Simulation summary

hexagonal PaN [P6<sub>3</sub>/mmc] by rev-vdW-DF2 → unit cell volume 60.91 Å³, number of formula units Z 2
Ti3NiPd2Ge3 [Amm2] by DFT (LDA) → unit cell volume (18 atoms) 257.4 Å³
rhombohedral Y<sub>2</sub>N [R-3m] by rVV10 → unit cell volume (hexagonal axes) 381.7 Å³, number of atoms in the cell 18, volume per atom 21.21 Å³
MgSn2 [C2/m] by DFT-r2SCAN → unit-cell volume (6 atoms) 151.1 Å³, volume per atom 25.18 Å³
hexagonal Mn<sub>3</sub>Ir [P6<sub>3</sub>/mmc] by DFT-PBEsol → volume of the conventional unit cell 90.25 Å³, number of formula units Z 2
orthorhombic K<sub>2</sub>NiBr<sub>3</sub>Cl [Immm] by r²SCAN+rVV10 → unit-cell volume 388.6 Å³, number of formula units Z 2, volume per atom 27.76 Å³
Ba2Zn2Sb2O [P63/mmc] by DFT-r2SCAN → cell volume (Z = 2) 371.1 Å³
cubic Li<sub>12</sub>SrHg [Fm-3c] by DFT-r2SCAN → cell volume V 2569 Å³, number of formula units Z 8